AM05 gives intermetallic V2Ag5Au3 (space group Amm2, orthorhombic) a magnetic moment of 0.00 μB per formula unit.
HSE12s gives CrPS2 (space group C2/m) a magnetic moment of 0.00 μB per formula unit.
DFT-r2SCAN gives CaAl2Te3S (space group R3m) a total magnetic moment per formula unit of 0.00 μB.
DFT-r2SCAN gives intermetallic Sr2LaNi (space group Cmcm, orthorhombic) a total magnetization of 0.00 μB per formula unit.
DFT-r2SCAN predicts that intermetallic Fe2Pd5 (space group C2/c, monoclinic) has a total spin moment per formula unit of 8.28 μB.
DFT-r2SCAN gives intermetallic LaRhIn (space group P-62m, hexagonal) a total magnetic moment of 0.00 μB/formula unit.
DFT-PBEsol gives Mn3PtF8 (space group P-42m) (remark: another spin order may be lower) a magnetic moment of 3.0 μB/formula unit.
DFT-r2SCAN gives KGeB3 (space group R-3m, rhombohedral) a magnetic moment of 0.00 μB per formula unit.
r²SCAN+rVV10 predicts that Rb2PtH3Br3 (space group P31m) has a total magnetic moment per formula unit of 0.00 Bohr magnetons.
r²SCANh predicts that NaLa12Ag3Ge4S28 (space group P3, trigonal) has a total spin moment of 0.00 μB/formula unit.
DFT (LDA) gives intermetallic Ru3Ir2Co (space group C2/m, monoclinic) a total spin moment per formula unit of 0.00 μB.
PBE+U predicts that potassium nickel oxide (K2NiO2) (space group I4/mmm, tetragonal) (remark: other calculations of this phase find no net moment) has a magnetic moment of 2.0 μB/formula unit.